compound  space group  method  result
Mg₃Zn₂In intermetallic  Cmmm  r2SCAN  average QTAIM atomic volume of Mg 6.9 Å3; average QTAIM atomic volume of Zn 30.0 Å3; average QTAIM atomic volume of In 34.9 Å3
dizirconium carbide (Zr₂C)  P-3m1  r2SCAN  average QTAIM atomic volume of Zr 18.7 Å3; average QTAIM atomic volume of C 14.8 Å3
lutetium metaphosphate (LuP₃O₉)  Cc  r2SCAN  average QTAIM atomic volume of Lu 12.1 Å3; average QTAIM atomic volume of P 2.8 Å3; average QTAIM atomic volume of O 17.4 Å3
potassium scandium double tungstate (KScW₂O₈)  C2/c  r2SCAN  average QTAIM atomic volume of K 17.3 Å3; average QTAIM atomic volume of Sc 8.7 Å3; average QTAIM atomic volume of W 9.0 Å3; average QTAIM atomic volume of O 13.1 Å3